Crystal; Space group; Method; Real part of the dielectric constant at a wavelength of 633 nm; Absorptive part ε_2 of the complex permittivity for 633 nm light
monoclinic Ag8Zn2In; C2/m; DFT-r2SCAN; -16; 5.7